Calculated properties

dimorphite (As4S3); r2SCAN+rVV10; unit-cell volume: 730.0 Å³; number of atoms in the cell: 28
LaCoN2 [P4/nmm]; r2SCAN; unit-cell volume: 103.9 Å³; number of formula units Z: 2